Calculated properties

With r2SCAN+U+rVV10, we obtain for the rubidium manganese iodide Rb6MnI8 (space group R-3) an E_hull of 31 meV per atom, a D_calc of 3.95 g/cm3 and an E_form (SOC) of -1.496 eV/atom.